Calculated properties

We ran PET-OMat-S (machine-learned potential) on Mn2CoZn (P4mm) and found that its cell volume V (4 atoms) is 49.05 Å³ and its volume per atom is 12.26 Å³.
We ran r2SCAN on Cs2Hf(BO3)2 (R-3m) and found that its cell volume V (hexagonal axes, 33 atoms) is 526.4 Å³.
When Ca4Au2N (I4/mmm) is calculated with r2SCAN, the cell volume V is 338.0 Å³ and the number of formula units Z is 2.
When Au4CuIn (C2/m) is calculated with PET-OMat-S (machine-learned potential), the cell volume V is 212.1 Å³, the number of atoms in the cell is 12 and the volume per atom is 17.68 Å³.
We ran PBE on Nb3Ir (Pm-3n) and found that its cell volume V is 137.8 Å³ and its number of formula units Z is 2.
When SiSn (F-43m) is calculated with GFN1-xTB (tight binding), the cell volume V is 219.8 Å³ and the number of formula units Z is 4.
When VIr2Zn (P4/mmm) is calculated with AM05, the cell volume V (4 atoms) is 53.82 Å³ and the volume per atom is 13.46 Å³.
We ran rVV10 on Mg4Cl3FAt4 (I-42m) and found that its cell volume V (Z = 2) is 670.6 Å³.